Calculated properties

Q: What does HSE06+D3(BJ) give for C22H12Te4 in P-1 (remark: doubtful: it includes the strain energy of another functional's geometry)?
A: The formation energy is 0.18 eV per atom.

Q: What does r2SCAN give for AlCaGe2Sr2 in Ibam, no. 72?
A: The quadrupole coupling size (Ca) is 1.92 MHz, the highest NQR line (Ca) is 0.389 MHz, the field gradient Vzz (Al) is -0.40 ×10²¹ V/m², the field gradient's asymmetry (Al) is 0.24, the quadrupole coupling size (Al) is 1.42 MHz and the highest NQR line (Al) is 0.422 MHz.

Q: What does r2SCAN give for CdO4PbZn in Imma, no. 74?
A: The electrons per atom (filled shells, Pb 6s) is 1.0, the band centre from the valence band top (filled shells, Pb 6s) is -7.28 eV, the electrons per atom (filled shells, Pb 6p) is 0.9, the band centre from the valence band top (filled shells, Pb 6p) is -3.70 eV, the electrons per atom (filled shells, Cd 4d) is 9.9 and the band centre from the valence band top (filled shells, Cd 4d) is -6.43 eV.

Q: What does r²SCAN and r²SCAN+rVV10 give for SrTe4Y2 in P2/m, no. 10?
A: The electronic permittivity is 6.78, the ionic permittivity is 6.67, the refractive index is 2.60, the birefringence is 0.329, the reflectance below the gap is 0.198 and the electronic polarisability is 40.0 Å³ per formula unit.

Task: estimate the r2SCAN result for Ag3Cu3P2S8 in P1, no. 1.
Answer: isochoric specific heat at 298 K 0.428 J/(g K)

Q: What does HSE06 with spin–orbit coupling give for Al0.5625Ga0.4375As0.4375Sb0.5625/GaAsSb (Sb fraction 0.25), pseudomorphic on InP(001)?
A: The electron barrier from the first layer into the second is -0.748 eV, the hole barrier from the first layer into the second is -0.100 eV, the theoretical first layer's gap is 1.449 eV and the theoretical second layer's gap is 0.600 eV.

Q: What does r2SCAN give for Co2Fe8Rh in C2/m, no. 12?
A: The plasma frequency is 5.32 eV, the rms Fermi velocity is 6.17 ×10⁵ m/s, the resistivity times mean free path is 13.3 ×10⁻¹⁶ Ω m², the lowest plasma frequency is 5.01 eV, the highest plasma frequency is 5.57 eV and the resistivity times mean free path along best axis is 13.0 ×10⁻¹⁶ Ω m².

Task: estimate the r2SCAN result for La3Al9Ge2 in Immm.
Answer: absorption of a small sphere in water (400 to 700 nm) 11 μm²/μm³ and absorption of a small sphere in water (700 to 1350 nm) 3.3 μm²/μm³

Q: What does PBE0 give for the lanthanum-vacancy pair (La_Hf–V_O) in ordered Hf0.5Zr0.5O2 in Pc, no. 7 (atomically ordered alloy)?
A: The binding energy (positive if they attract) (La_Hf(0) + v_O(+2) → La_Hf–v_O(+2)) is 0.91 eV, the binding energy (positive if they attract) (La_Hf(-1) + v_O(+2) → La_Hf–v_O(+1)) is 1.18 eV, the binding energy (positive if they attract) (La_Hf(-1) + v_O(+1) → La_Hf–v_O(0)) is 1.00 eV, the binding energy (positive if they attract) (La_Hf(-1) + v_O(0) → La_Hf–v_O(-1)) is 0.33 eV, the binding energy (positive if they attract) (La_Hf(-1) + v_O(-1) → La_Hf–v_O(-2)) is 0.25 eV and the binding energy (positive if they attract) (La_Hf(-1) + v_O(-2) → La_Hf–v_O(-3)) is 0.33 eV.

Task: estimate the r2SCAN result for CuAu-I-type MnPd (at T = 600 K) (remark: metallic, and in good metals electrons carry most of the heat; by PBEsol, their part is 61 W/(m K) at 300 K; the lattice part leaves out scattering by electrons, so may be too high).
Answer: lattice thermal conductivity within one 100 nm grain (a) 5.3 W/(m K), lattice thermal conductivity within one 100 nm grain (b) 5.3 W/(m K) and lattice thermal conductivity within one 100 nm grain (c) 4.2 W/(m K)

Q: What does r²SCAN with HSE06 band edges give for carbon at the oxygen position (C_O) in corundum-type In2O3 (at the allowed chemical potentials that minimize its formation energy) (remark: further charges may be stable)?
A: The formation energy with Fermi level at valence band top (charge +4) is -4.55 eV, the formation energy with Fermi level at valence band top (charge +3) is -2.59 eV, the formation energy with Fermi level at valence band top (charge 0) is 5.00 eV, the formation energy with Fermi level at valence band top (charge -1) is 7.58 eV and the formation energy with Fermi level at valence band top (charge -2) is 11.22 eV.

Task: estimate the DD-RSH-CAM result for Zn on Te's site in Zn3BeTe4 in P-43m.
Answer: transition level above valence band (-1/-2) 2.29 eV and transition level below conduction band (-1/-2) 0.86 eV